{"formula": "tetragonal Ba1 Ga6 Ir1", "sg": "P4/mmm, no. 123", "case": "substitutional K on the Ba site, 1 in 4", "xc": "r2SCAN+SOC", "substitution energy E_sub [eV]": 1.7}
{"formula": "P4/nmm LaOF(100) on Fm-3m ZrO2(110)", "xc": "r2SCAN+rVV10", "work of separation per unit area [J m-2]": 1.36, "shortest distance across the interface [Å]": 2.11, "interface dipole [eV]": -1.28}
{"formula": "tetragonal Mo1 Nb1 W1", "sg": "I4mm, no. 107", "case": "(110) face, 11.2 Å film", "xc": "r2SCAN", "mean nearest-neighbour distance [Å]": 2.689, "slab thickness between the outermost nuclei [Å]": 9.095, "shortest nearest-neighbor distance [Å]": 2.615}
{"formula": "cubic Cu6 I1 O8 Y1", "sg": "Fm-3m, no. 225", "case": "gap: HSE06, wavelength: 193, period: 100, width: 30, height: 100", "xc": "Meep, on r2SCAN", "WGP ER (λ = 193 nm) [dB]": 26.9, "wire-grid transmittance T at λ = 193 nm [%]": 42}
{"formula": "monoclinic Cu1 F6 Ga1 Rb1", "sg": "C2, no. 5", "xc": "r2SCAN+U", "VBM offset between the two spin channels [eV]": 0.57, "conduction band edge splitting ΔEc between spin channels [eV]": 2.39}
{"formula": "rhombohedral Al2 Ga3 N2 P3", "sg": "R3m, no. 160", "xc": "PET-OMAD-S (machine-learned potential)", "remark": "without LO-TO splitting", "highest phonon wavenumber at q = 0 (without LO–TO splitting) [1/cm]": 594}
{"formula": "TiNbRu4Ga2", "sg": "P4/mmm", "case": "(100) surface", "xc": "PBEsol", "surface energy σ [J m-2]": 2.5}
{"formula": "monoclinic Bi2 Se3", "sg": "P2_1/m, no. 11", "xc": "r2SCAN+rVV10", "NN Bi–Se separation [Å]": 2.85}
{"formula": "orthorhombic Mg8 Pd1 Sn2", "sg": "Immm, no. 71", "case": "119Sn Mössbauer spectroscopy", "xc": "r2SCAN", "δIS (Sn, rel. to CaSnO3 or SnO2) [mm/s]": 1.99, "Sn quadrupole splitting [mm/s]": -0.16, "electric field gradient Vzz at Sn [×10²¹ V/m²]": 1.75, "asymmetry parameter of the electric field gradient at Sn": 0.88}
{"formula": "tetragonal Cl2 O1", "sg": "I4_1/amd, no. 141", "case": "at 0.5 GPa", "xc": "rev-vdW-DF2", "volume [Å³ per atom]": 20}
{"formula": "cristobalite-like GeSe2", "sg": "I-42d", "xc": "r2SCAN+rVV10", "constant-volume specific heat (Cv, 298 K) [J/g·K]": 0.304}
{"formula": "tetragonal Mo4 Pt1 Ta5", "sg": "P4/mmm, no. 123", "xc": "r2SCAN", "volume-normalized absorption cross section of a small nanosphere in water (400–700 nm) [μm²/μm³]": 12, "volume-normalized absorption cross section of a small nanosphere in water (700–1350 nm) [μm²/μm³]": 3.8}